Computed values

| formula | symmetry | theory | result |
|---|---|---|---|
| monoclinic TlV5S8 | Cm | r²SCAN | Curie temperature 247 K; mean field temperature 535 K; Curie Weiss temperature 336 K; magnon bandwidth 274 meV; spin wave stiffness 722 meV Å²; exchange stiffness 2.3 pJ/m |
| orthorhombic CoCu14Ga | Amm2 | r²SCAN | states at the Fermi level 0.32 per eV per atom |